Simulation summary

Compound	Symmetry	Functional	Result
TbFeO3	Pnma	r2SCAN+U	shear elastic modulus 91 GPa; Young's modulus 237 GPa
SrAg₃Ga₂	P6/mmm	DFT (r2SCAN)	shear elastic modulus 21.4 GPa; Young's modulus 57.9 GPa; Poisson ratio 0.36; density 7.31 g cm⁻³; bulk modulus (K) 66.8 GPa; universal anisotropy index A^U 0.70
NaErS2	R-3m	DFT (r2SCAN)	shear elastic modulus 35.2 GPa; Young's modulus 86.1 GPa; Poisson ratio 0.22; density 4.78 g cm⁻³; bulk modulus (K) 50.2 GPa; universal anisotropy index A^U 0.41
Ca₂TiTcO₆	P2₁/c	DFT (r2SCAN)	shear elastic modulus 102 GPa; Young's modulus 259 GPa
AgHg₆F₁₂	R3̄	DFT (r2SCAN)	shear elastic modulus 13 GPa; Young's modulus 37 GPa
CaYRh2As2	P-3m1	DFT (r2SCAN)	shear elastic modulus 30.3 GPa; Young's modulus 82.4 GPa; Poisson ratio 0.36; density 6.57 g cm⁻³; bulk modulus (K) 87.0 GPa; universal anisotropy index A^U 0.81
brannerite-type ZnV2O6	C2/m	r2SCAN+U	shear elastic modulus 38 GPa; Young's modulus 94 GPa
Sr₂MnPt₃Si₄	P4̄m2	DFT (r2SCAN)	shear elastic modulus 51.0 GPa; Young's modulus 133 GPa; Poisson ratio 0.30; density 8.35 g cm⁻³; bulk modulus (K) 111 GPa; universal anisotropy index A^U 0.49